DFT results

[r²SCAN with spin–orbit coupling] manganese tin telluride Mn₄SnTe₈ in R-3m: spin magnetization = 0.43 T
[r²SCAN with spin–orbit coupling] intermetallic Cr₃Co₁₃ in Amm2: spin magnetization = 1.26 T
[r²SCAN with spin–orbit coupling] Ni9Ga2Sn in P4/mmm: spin magnetization = 0.18 T
[r²SCAN with spin–orbit coupling] intermetallic CoNi₁₄Zn in Amm2: spin magnetization = 0.78 T